Li3Nd2YSe6 (C2/m, #12) by r2SCAN => hole effective mass m_h* normal to the (001) plane 0.34 m_0, b-axis hole mass m_h,b 1.9 m_0, m_h* (∥ a) 1.9 m_0
Ti3VC3 (Cmcm) by MACE-MPA-0 (machine-learned potential) => mean atomic volume 11.1 A^3/atom
YB4 (P4/mbm, #127) by r2SCAN => ΔE_f -0.66 eV/atom; vs observed: formation enthalpy -261.7 kJ/mol (UB4 type, 298 K, reaction calorimetry with Pt)
β-GaSe (P6_3/mmc, #194), +0.75% [1-100] uniaxial strain by r²SCAN+D3(BJ) => ⟨ε_⊥⟩ -0.162 %
BaTiO3 (P2_1/m, #11) by r2SCAN => calculated minimum direct band gap 4.442 eV; vs observed: BaTiO3 (tetragonal, P4mm): smallest direct gap 3.13 eV (single crystal, 298 K, from k^2 extrapolation, optical absorption edge)
1T-VSe2 (P-3m1) by r²SCAN+D3(BJ) => mean atomic volume 20.3 A^3/atom
ErAu3 (Pmmn, #59) by r2SCAN => phonon energy at 50% accumulation of the 77 K electrical resistivity 7.7 meV
Ba3Hf2Se7 (I4/mmm, #139) by r²SCAN+rVV10 => Pugh ratio (K/G) 2.01, P-wave velocity V_P 3.97 km s⁻¹, v_t 2.17 km s⁻¹, average sound velocity 2.42 km s⁻¹, Debye temperature 233 K, minimum lattice thermal conductivity 0.48 W/m-K
Sr2MnUS5 (Cmc2_1, #36) by r2SCAN => mean atomic volume 24.5 A^3/atom
SrSiN2 (P2_1/c, #14), electrons in the conduction band by r²SCAN+SOC => 900 K Seebeck coefficient when doped to 1e+18 carriers per cubic centimeter -648 uV/K, 900 K Seebeck coefficient when doped to 1e+19 carriers per cubic centimeter -452 uV/K, 900 K Seebeck coefficient when doped to 1e+20 carriers per cubic centimeter -272 uV/K, 900 K Seebeck coefficient when doped to 1e+21 carriers per cubic centimeter -136 uV/K
RhZn3Ga (P2_13, #198) by r2SCAN => reflectance dip wavelength 560 nm, R_min at the reflectivity dip 53 %
Sc2AgSi3 (Fmmm, #69) by r2SCAN => absorption cross section per unit volume of a small sphere in water from 400 to 700 nm 14 μm²/μm³, absorption cross section per unit volume of a small sphere in water from 700 to 1350 nm 5.1 μm²/μm³
InAl6Sb7 (R3m), neutral Al vacancy (site 6 of 6), 42-atom cell by r2SCAN => average outward displacement of the defect's nearest neighbors -0.191 angstrom, largest atomic shift in the host crystal 0.262 angstrom
α-Ga2O3 (R-3c, #167), hole transport by PBEsol on HSE06 bands (remark: The power factor isn't converged with the carriers' mesh of wavevectors) => conductivity effective mass m*_a (300 K) 1.8 m_0, m*_cond (∥ c, 300 K) 1.9 m_0
Sc6AsS5 (C2/m, #12), neutral S monovacancy, 4h site at (0, 0.17, 0.5), S-rich conditions by r2SCAN => defect formation energy (no ionic relaxation) 4.40 eV, total magnetic moment change ΔM 0.0 μB
CuNpCl5 (C2/c, #15) by r²SCAN+U+rVV10 => E above hull 48 meV/atom, mass density 4.04 g/cm^3, formation energy per atom including spin-orbit coupling -1.669 eV/atom
BaAl2ZrO6 (P4/mmm, #123), under an applied pressure of 10 GPa by PBEsol => mean atomic volume 9.9 A^3/atom
Sc4SeS4 (C2/m, #12) by r2SCAN => G 48.8 GPa, Young's modulus (Y) 120 GPa, Poisson's coefficient ν 0.23, mass density 3.52 g/cm^3, bulk modulus under hydrostatic loading 72.5 GPa, elastic anisotropy (universal index) 0.49
BaCuTiS3 (Cmcm, #63) by r2SCAN => E above hull 44 meV/atom, cohesive energy 4.84 eV/atom, mass density 4.65 g/cm^3
RhIn2 (I4/mcm, #140) by PET-MAD-S 1.6 (machine-learned potential) (remark: doubtful) => frequency of the lowest Γ-point optical mode (negative values denote imaginary frequencies) 63.58 cm^-1
Hf4FeGa3 (Pmm2, #25) by r2SCAN => per-atom electron population of the occupied Hf(5d) states 3.0, occupied Hf 5d band centre relative to E_F -1.84 eV, per-atom electron population of the occupied Fe(3d) states 6.8, occupied Fe 3d band centre relative to E_F -2.01 eV, per-atom electron population of the occupied Ga(4s) states 1.0, occupied Ga 4s band centre relative to E_F -6.97 eV
ZrNbNiSi2 (C2/m) by r2SCAN => CIE 1976 lightness 75, CIELAB a* 0.00, CIELAB b* 4, C* 4
ordered Bi2Te1.5Se1.5 (Cm, #8), hole transport by HSE06+SOC => 300 K Seebeck coefficient when doped to 1e+18 carriers per cubic centimeter 444 uV/K, 300 K Seebeck coefficient when doped to 1e+19 carriers per cubic centimeter 291 uV/K, 300 K Seebeck coefficient when doped to 1e+20 carriers per cubic centimeter 132 uV/K, 300 K Seebeck coefficient when doped to 1e+21 carriers per cubic centimeter 19 uV/K
Ca2Nb2O7 (C2/m, #12) by r2SCAN => elastic constant C46 13.1 GPa
Sc2Ni3IrGe4 (P-4m2, #115) by r2SCAN => Fermi-level density of states 0.42 per eV per atom
Na2RuH6 (Cmcm) by r2SCAN => n-type DOS effective mass 1.3 m_0, N_c at 300 K 3.8e+19 cm⁻³, ΔE to next CB 1.39 eV, hole effective mass 1.7 m_0, m_dh* 3.4 m_0, hole effective density of states (Nv) at 300 K 1.5e+20 cm⁻³
defect chalcopyrite ZnGa2Te4 (I-4, #82), Te self-interstitial, under the most favorable growth conditions for the defect by r²SCAN+rVV10 with HSE06 band edges (remark: further charges may be stable) => formation energy E_f of the defect with charge +4 for a Fermi level at the top of the valence band 2.59 eV, formation energy E_f of the defect with charge +3 for a Fermi level at the top of the valence band 1.94 eV, formation energy E_f of the defect with charge -1 for a Fermi level at the top of the valence band 3.69 eV
Cr3Al8 (C2/m, #12) by r2SCAN => logarithmic volume derivative of the magnetic moment 1.30, bulk modulus under hydrostatic loading 97.0 GPa
TaMo5 (Cmmm, #65) by r2SCAN => real part of the dielectric function at 633 nm -0.88, Im(ε) at 633 nm 29
amorphous Hf85Ti15 oxide by r²SCAN+rVV10 (remark: a learned potential made the glass; this method failed its lab check; its conductivities tend to be low) => Allen–Feldman (AF) thermal conductivity at T = 300 K 0.874 W/m-K, 300 K thermal diffusivity 0.337 mm²/s
GdLu3S6 (P21/m) by r2SCAN => bulk modulus B_0 80 GPa
Nb4FeC2 (Cmcm, #63) by r2SCAN => V_zz at the Fe nucleus -3.58 ×10²¹ V/m², η of the EFG at Fe 0.43, V_zz at the C nucleus -0.35 ×10²¹ V/m², η of the EFG at C 0.10